Simulation summary

ScRhP [Pnma] | r²SCAN+rVV10 | width of the hyperbolic range of photon energy 0.00 eV | chroma C* 4 | lightness L* 73 | redness a* 4 | yellowness b* -2 | least plasma energy over polarisations 2.08 eV